vacancy-ordered double perovskite Rb2SnBr6 (Fm-3m) / r2SCAN+rVV10 / unit cell volume: 1187 Å³ / number of atoms in the cell: 36
CClF3 (Cmc2_1) / BEEF-vdW / unit cell volume: 338.7 Å³ / number of formula units Z: 4